First-principles data

Crystal, Space group, Theory, Average electron effective mass [mₑ]
monoclinic MgMn3TiO8, Cm, r2SCAN+U, 3.50
triclinic MnCrO3, P-1, r2SCAN+U, 4.30